Calculated properties

HSE06 with spin-orbit coupling where it matters, averaged at 300 K, over all directions gives CaZn2As2 (space group P-3m1) an average hole effective mass (HSE06) of 0.33 m_0.